Compound & Space group & Method & Remark & Result \\
\hline
O$_5$TeY$_2$ & P$\bar{1}$, #2 & GGA-PBE & - & total magnetic moment 0.00 μB/formula unit \\
AgCr$_3$O$_6$ & C2/m, #12 & PBE+U & another spin order may be lower & magnetic moment 7.0 μB/formula unit \\